## Y11Nb3O24 [P1], electrons
HSE06+SOC results
remark: The electrons are so heavy that they may hop rather than move in bands, which the calculation assumes
absolute Seebeck coefficient S(T = 300 K) at doping level N = 1e+18 cm⁻³: -694 uV/K
absolute Seebeck coefficient S(T = 300 K) at doping level N = 1e+19 cm⁻³: -496 uV/K
absolute Seebeck coefficient S(T = 300 K) at doping level N = 1e+20 cm⁻³: -297 uV/K
absolute Seebeck coefficient S(T = 300 K) at doping level N = 1e+21 cm⁻³: -87 uV/K